First-principles data

compound & space group & system & theory & result \\
\hline
tetragonal calcium strontium antimonide CaSrSb & I4/mmm & - & optB88-vdW & lowest Γ-point phonon frequency excluding acoustic modes (imaginary reported as negative) 68.58 cm⁻¹ \\
chalcopyrite MgSiAs2 & - & (001) plane strained biaxially by -1.5% & DFT (r2SCAN) & lowest Γ-point phonon frequency excluding acoustic modes (imaginary reported as negative) 83.13 cm⁻¹ \\
C15 NbCo2 & Fd-3m & +2% uniaxial strain along [111] & hybrid DFT (HSE06) & lowest Γ-point phonon frequency excluding acoustic modes (imaginary reported as negative) -108.5 cm⁻¹ \\
tetragonal zirconium nickel phosphide ZrNi2P2 & I4/mmm & - & CHGNet 0.3.0 (machine-learned potential) & lowest Γ-point phonon frequency excluding acoustic modes (imaginary reported as negative) 61.21 cm⁻¹ \\
tetragonal cesium rubidium potassium hydride CsRb2KH4 & P4/mmm & - & PET-OMat-S (machine-learned potential) & lowest Γ-point phonon frequency excluding acoustic modes (imaginary reported as negative) 40.18 cm⁻¹ \\
orthorhombic intermetallic Ti2MoSn & Ama2 & - & DFT (PBEsol) & lowest Γ-point phonon frequency excluding acoustic modes (imaginary reported as negative) 87.01 cm⁻¹ \\
rhombohedral indium gallium aluminum oxide InGaAl2O6 & R3m & - & MACE-MPA-0 (machine-learned potential) & lowest Γ-point phonon frequency excluding acoustic modes (imaginary reported as negative) 95.08 cm⁻¹ \\
fluorite-type Al2Pt & Fm-3m & [001]–[110] shear strain: +1.12% & DFT (r2SCAN) & lowest Γ-point phonon frequency excluding acoustic modes (imaginary reported as negative) 236.0 cm⁻¹ \\
orthorhombic intermetallic TaCo3 & Pmmn & - & DFT (r2SCAN) & lowest Γ-point phonon frequency excluding acoustic modes (imaginary reported as negative) 104.2 cm⁻¹ \\
beta-TaNO & P21/c & +0.8% biaxial strain in the (010) plane & DFT (r2SCAN) & lowest Γ-point phonon frequency excluding acoustic modes (imaginary reported as negative) 128.4 cm⁻¹; mean high-frequency relative permittivity 7.878; orientationally averaged refractive index in the long-wavelength limit 2.807 \\
triclinic GaAlZn3CdAg2S8 & P1 & - & DFT (r2SCAN) & lowest Γ-point phonon frequency excluding acoustic modes (imaginary reported as negative) 42.41 cm⁻¹; mean high-frequency relative permittivity 5.531; orientationally averaged refractive index in the long-wavelength limit 2.352 \\
orthorhombic calcium copper oxide Ca2CuO3 & Immm & uniaxial strain ∥ [100]: -3%, transverse dimensions constant & DFT (PBEsol) & lowest Γ-point phonon frequency excluding acoustic modes (imaginary reported as negative) 161.8 cm⁻¹ \\
tetragonal Fe2SiGe & P4/mmm & - & PET-OMat-S (machine-learned potential) & lowest Γ-point phonon frequency excluding acoustic modes (imaginary reported as negative) 169.7 cm⁻¹ \\
monoclinic Cd2Mg2STe3 & Cm & - & DFT (r2SCAN) & lowest Γ-point phonon frequency excluding acoustic modes (imaginary reported as negative) 34.15 cm⁻¹; mean high-frequency relative permittivity 5.768; orientationally averaged refractive index in the long-wavelength limit 2.402 \\
monoclinic intermetallic ZrTaPd10 & C2/m & - & DFT (r2SCAN) & lowest Γ-point phonon frequency excluding acoustic modes (imaginary reported as negative) 74.40 cm⁻¹ \\
cubic copper arsenide Cu2As & Fm-3m & fixed Rh2As cell & DFT (PBEsol) & lowest Γ-point phonon frequency excluding acoustic modes (imaginary reported as negative) 128.5 cm⁻¹; electron-phonon interaction constant lambda 0.487; electron mean free path at 300 K 7.483 nm \\
trigonal indium aluminum nitride InAl2N3 & P3m1 & under 4.5 GPa & DFT (PBEsol) & lowest Γ-point phonon frequency excluding acoustic modes (imaginary reported as negative) 102.8 cm⁻¹; isotropic average of the lattice thermal conductivity tensor at 300 K 86.62 W m⁻¹ K⁻¹; lattice thermal conductivity perpendicular to the c axis at 300 K 108.0 W m⁻¹ K⁻¹; phonon thermal conductivity along the c-axis at 300 K 43.75 W m⁻¹ K⁻¹; average lattice thermal conductivity of the isotopically pure crystal at 300 K 87.17 W m⁻¹ K⁻¹ \\
orthorhombic Al2In2NP3 & Amm2 & - & PET-OMAD-S (machine-learned potential) & lowest Γ-point phonon frequency excluding acoustic modes (imaginary reported as negative) 48.61 cm⁻¹ \\
YNi2GeSb & I4mm & - & DFT (r2SCAN) & lowest Γ-point phonon frequency excluding acoustic modes (imaginary reported as negative) 34.78 cm⁻¹ \\
rhombohedral yttrium aluminum oxide YAl3O6 & R3 & uniaxially strained by +1.5% along [0001] & DFT (r2SCAN) & lowest Γ-point phonon frequency excluding acoustic modes (imaginary reported as negative) 167.4 cm⁻¹; mean high-frequency relative permittivity 3.473; orientationally averaged refractive index in the long-wavelength limit 1.864; refractive index difference n_e − n_o -0.032 \\
TiAs2S6 & R3 & +1.5% biaxial strain in the (0001) plane, other dimensions held & rVV10 & lowest Γ-point phonon frequency excluding acoustic modes (imaginary reported as negative) 85.47 cm⁻¹ \\
monoclinic cesium copper aluminum fluoride CsCuAlF6 & C2 & fixed CsAgAlF6 cell & DFT (PBEsol) & lowest Γ-point phonon frequency excluding acoustic modes (imaginary reported as negative) 49.31 cm⁻¹ \\
orthorhombic yttrium zirconium scandium phosphide Y2ZrScP2 & Immm & (001) plane strained biaxially by -1.6% & DFT (PBEsol) & lowest Γ-point phonon frequency excluding acoustic modes (imaginary reported as negative) 125.5 cm⁻¹ \\
triclinic In2MgSeS2Te & P1 & fixed MgGa2SeS2Te cell & DFT (PBEsol) & lowest Γ-point phonon frequency excluding acoustic modes (imaginary reported as negative) 58.15 cm⁻¹ \\